DFT results

When CaYMo2O8 (calcium yttrium molybdenum oxide) (#82) is calculated with r2SCAN+U, the net magnetic moment is 0.00 μB per atom.

When LaMgIr2Ga2 intermetallic (#164) is calculated with r2SCAN meta-GGA, the unscreened plasma energy of free electrons is 4.78 eV, the least unscreened plasma energy over polarisations is 2.83 eV, the lowest plasmon is 14.06 eV, the plasmonic quality −ε1/ε2 at 633 nm is 0.03, the sunlight absorbed by an opaque piece is 39 % and the daylight through a 10 nm film is 22 %.

When LaSb3Se6 (P21/m) is calculated with HSE06 hybrid DFT, the calculated band gap is 1.18 eV.

When stannite-type Cu2HgGeTe4 is calculated with HSE06 hybrid DFT, the calculated band gap is 0.37 eV.

When La5Ni2Bi (I4/mcm) is calculated with r2SCAN meta-GGA (remark: elastically unstable), the elastic constant (C11) is 47.0 GPa, the elastic constant (C12) is 53.8 GPa, the elastic constant (C13) is 39.1 GPa, the elastic constant (C33) is 64.0 GPa, the elastic constant (C44) is 0.0 GPa and the elastic constant (C66) is 11.8 GPa.

When Mn3OF5 (#8) is calculated with r2SCAN+U, the volume is 12.4 Å³ per atom.

When CB4Cl6O (#160) is calculated with rev-vdW-DF2 (remark: doubtful: the result may have an error that comes from the set-up or the analysis), the hole mass (harmonic mean over directions) is 5.238 m_e.

When niobium iron antimonide (110)/zinc gallate (110) is calculated with r2SCAN+rVV10, the work of separation is 2.27 J/m², the shortest distance across is 1.92 Å and the interface dipole is -0.75 eV.

We ran r2SCAN meta-GGA on Ti4NbN5 (titanium niobium nitride) (#12) and found that its shear modulus is 188 GPa, its Young's modulus is 468 GPa, its Poisson ratio is 0.24, its density is 6.04 g/cm³, its hydrostatic bulk modulus is 301 GPa and its universal anisotropy index is 0.26.

When Ba2Pt6SiB (#166) is calculated with r2SCAN meta-GGA, the calculated band gap is 0.00 eV.

When SrCu2Bi2 (P21/m) is calculated with r2SCAN+rVV10, the colour CIELAB (L*) is 73, the colour CIELAB (a*) is 0.00, the colour CIELAB (b*) is -3 and the colour CIELAB (C*) is 4.

When graphite/monolayer molybdenum disulfide is calculated with r2SCAN+rVV10 with HSE06 band edges (remark: this method failed a lab check: a barrier's change between two contacts, against spectra), the electron barrier is 0.356 eV and the hole barrier is 1.721 eV.

When Y4IrGe8 (yttrium iridium germanide) (#25) is calculated with r2SCAN meta-GGA, the plasma frequency is 3.74 eV, the rms Fermi velocity is 5.62 ×10⁵ m/s, the resistivity times mean free path is 21.2 ×10⁻¹⁶ Ω m², the lowest plasma frequency is 1.58 eV, the highest plasma frequency is 4.75 eV and the resistivity times mean free path along best axis is 13.2 ×10⁻¹⁶ Ω m².

We ran r2SCAN meta-GGA on BaZrNb2O8 (barium zirconium niobium oxide) (#164) and found that its r2SCAN gap without the coupling is 4.58 eV.

We ran r2SCAN meta-GGA on epsilon-tantalum mononitride (#189) (-0.8% biaxial strain parallel to (0001)) and found that its lowest optical phonon at the zone centre (negative if imaginary) is 150.7 cm⁻¹.

When PdTe5 (Cmmm) (at 1.5 GPa) is calculated with r2SCAN+rVV10, the volume is 28.4 Å³ per atom.

When AgSnF6 (P-1) is calculated with PET-OMAD-S (machine-learned potential), the lowest optical phonon at the zone centre (negative if imaginary) is 74.72 cm⁻¹.

We ran r2SCAN meta-GGA on In8IrO8 (indium iridium oxide) (#225) and found that its interband ε2 (3 eV) is 5.1 and its interband ε2 (5 eV) is 2.6.

We ran r2SCAN meta-GGA on Heusler Co2FeGe and found that its shear modulus is 102 GPa and its Young's modulus is 265 GPa.

When SrCaAuBi (F-43m) is calculated with r2SCAN+rVV10 shifted to the HSE06 gap, the direct absorption at 589 nm is 74 per μm and the efficiency of an ideal solar cell 0.5 μm thick by direct absorption is 10.5 %.

We ran r2SCAN meta-GGA on TaNbNi14 (P4/mmm) and found that its magnetisation is 0.31 T and its spin polarisation at Fermi level is -81 %.

We ran r2SCAN+U on Sr2BiFeO6 (strontium bismuth iron oxide) (#14) and found that its sizes of spin moments (with spin-orbit coupling, Fe) is 3.95 μB.

We ran r2SCAN meta-GGA on the 121Sb Mössbauer spectrum of SrAlSbO5 (#15) and found that its isomer shift against InSb (Sb) is 8.98 mm/s, its quadrupole coupling (Sb) is -1.47 mm/s, its field gradient Vzz (Sb) is 3.35 ×10²¹ V/m² and its field gradient's asymmetry (Sb) is 0.49.

We ran r2SCAN meta-GGA on Cu3SnBr2F6 (#12) and found that its magnetisation is 0.052 T and its spin polarisation at Fermi level is -100 %.